First-principles data

[HSE] NH4CoPO4·H2O (space group Pnma): calculated lowest direct bandgap = 4.64 eV